- Ba8Pd3Au2 [Cmmm]: DFT (r2SCAN) Drude plasma frequency 2.26 eV, root-mean-square Fermi velocity 3.31 ×10⁵ m/s, ρλ 35.2 ×10⁻¹⁶ Ω m², smallest intraband plasma frequency 2.13 eV, largest principal plasma frequency 2.33 eV, resistivity scaling figure of merit ρλ for the best axis 33.4 ×10⁻¹⁶ Ω m²
- cubic Mn3LiRb4F12 [Im-3m, #229]: hybrid DFT (HSE06) computed energy band gap 0.0 eV
- monoclinic Zn11AgLa [C2/m, #12]: DFT (r2SCAN) color coordinate L* 88, CIELAB a* -2, b* coordinate in CIELAB colour space 0.00, C* (CIELAB color) 2
- monoclinic NiMgCsCl6 [C2, #5]: r2SCAN+U+rVV10 max. atomic-sphere spin moment m_s 1.18 Bohr magnetons
- trigonal Zn4Au3Rb3 [P-3m1, #164]: DFT (r2SCAN) ΔH_f -0.2 eV per atom
- orthorhombic WTh3N6 [Cmc21, #36]: DFT (r2SCAN) energy above the convex hull 0.0 meV/atom, atomization energy per atom 7.13 eV per atom, ρ 9.90 g cm⁻³, E_form (SOC) -1.666 eV per atom
- ilmenite-type NbLiO3 [R-3, #148], valence-band holes: HSE06 + spin-orbit coupling thermopower at 900 K for a doping level of 1e+18 cm⁻³ 866 μV K⁻¹, thermopower at 900 K for a doping level of 1e+19 cm⁻³ 668 μV K⁻¹, thermopower at 900 K for a doping level of 1e+20 cm⁻³ 470 μV K⁻¹, thermopower at 900 K for a doping level of 1e+21 cm⁻³ 273 μV K⁻¹
- monoclinic Y6SbP2Se3 [C2/m, #12]: DFT (r2SCAN) Y-4d N(E_F) per eV per Y atom 0.53, Sb-5s N(E_F) per eV per Sb atom 0.005, Sb-5p N(E_F) per eV per Sb atom 0.11, P-3p N(E_F) per eV per P atom 0.046, Se-4p N(E_F) per eV per Se atom 0.067
- orthorhombic VInCu2S4 [Ama2, #40]: DFT (r2SCAN) energy above the convex hull 113 meV/atom, atomization energy per atom 4.01 eV per atom, ρ 3.89 g cm⁻³
- tetragonal Mg4Ca5Sr [P4/mmm, #123]: DFT (r2SCAN) unscreened Drude ħω_p 4.54 eV, minimum unscreened plasma energy over polarizations 3.99 eV, ħω of the lowest plasmon 9.23 eV, Q_LSP (−ε′/ε″) at 633 nm 0.90, solar absorptance α_s (opaque) 29 %, VLT (10 nm film) 49 %
- triclinic Bi5O7F [P-1, #2]: r2SCAN+rVV10 electric field gradient V_zz at F -2.81 ×10²¹ V/m², quadrupole asymmetry parameter for fluorine 0.58
- cubic AuFe4Zr [F-43m, #216], Mn incorporated on the Fe sublattice, substituted fraction x = 1/16: BLYP density of electronic states g(E) within roughly 0.4 eV on either side of the Fermi level 0.961 states/eV per atom, electron spin polarization in an energy window around E_F -38.64 %, net magnetic moment of the simulation cell (spin only) 32.05 Bohr magnetons, largest local magnetic moment (spin contribution) 2.543 Bohr magnetons